formula, space group, theory, net magnetic moment [μB per formula unit]
Gd3Al11, Immm, DFT (r2SCAN), 0.00